DFT results

formula  space group  method  result
HfMo2ScW2  Imm2, orthorhombic  PET-MAD-S 1.6 (machine-learned potential)  cell volume (Z = 2) 218.4 Å³
monoclinic C5Nb6  -  MACE-MPA-0 (machine-learned potential)  unit-cell volume (22 atoms) 270.9 Å³
AgBrH3N  P21/m, monoclinic  r2SCAN+D4  unit cell volume 163.2 Å³; number of atoms in the cell 12; volume per atom 13.60 Å³
Cd2Si2Y  P-3m1, trigonal  PBEsol  unit cell volume (Z = 1) 108.1 Å³
HgSTeZn  Cm, monoclinic  PET-MAD-S 1.6+D3(BJ) (machine-learned potential)  unit cell volume 424.3 Å³; number of formula units Z 4
LaBi6SbS12  P21/m  r2SCAN+rVV10  unit-cell volume 1002 Å³; number of atoms in the cell 40
indium monophosphide  -  PET-OMAD-S (machine-learned potential)  conventional cell volume (8 atoms) 203.4 Å³; volume per atom 25.42 Å³
AgIn5Hf2(BO3)8  P-1  r²SCAN  unit cell volume 427.6 Å³; number of formula units Z 1
Ag3Nb  P4/nmm, tetragonal  PET-OMat-S (machine-learned potential)  cell volume 145.3 Å³; number of formula units Z 2
polonium(IV) oxide  Fm-3m, cubic  r²SCAN  conventional cell volume 162.1 Å³; number of atoms in the cell 12
sulvanite copper niobium selenide  P-43m, cubic  r2SCANh  volume of the unit cell 182.6 Å³; number of atoms in the cell 8
digallium trisulfide  Imm2, orthorhombic  r2SCAN+rVV10  unit cell volume 214.2 Å³; number of formula units Z 2; volume per atom 21.42 Å³
CdHgSe4Zn2  P-42m, tetragonal  PET-OMAD-S (machine-learned potential)  volume of the conventional unit cell (8 atoms) 201.9 Å³
AsMg3Sb  Pmm2, orthorhombic  PBE  cell volume (5 atoms) 134.8 Å³
V4BeC4  I4/m  PBEsol  unit-cell volume 169.2 Å³; number of formula units Z 2
Hg4SSe2Te  I-42m  PET-MAD-S 1.6 (machine-learned potential)  conventional cell volume (16 atoms) 482.5 Å³
AsTe  Fm-3m, cubic  r²SCAN  unit cell volume 205.6 Å³; number of atoms in the cell 8
Co2Cu  P2/m, monoclinic  PET-OMat-S (machine-learned potential)  cell volume 67.19 Å³; number of formula units Z 2
EuHf2O6Rb  P-31m, trigonal  r²SCAN  cell volume (10 atoms) 196.9 Å³
Gd2PtRu  P4/mmm, tetragonal  r2SCAN+rVV10  cell volume 82.16 Å³; number of formula units Z 1; volume per atom 20.54 Å³
coloradoite (mercury(II) telluride)  -  LDA  unit cell volume (8 atoms) 268.9 Å³
Ba2BiVN4  P4mm  SevenNet-l3i5 (machine-learned potential)  volume of the unit cell (Z = 1) 146.0 Å³
vacancy-ordered double perovskite dipotassium hexachloropalladate  -  r2SCAN+rVV10  unit-cell volume (36 atoms) 889.9 Å³
In2SbTe2  Pm, monoclinic  r2SCAN+rVV10  unit cell volume (20 atoms) 737.6 Å³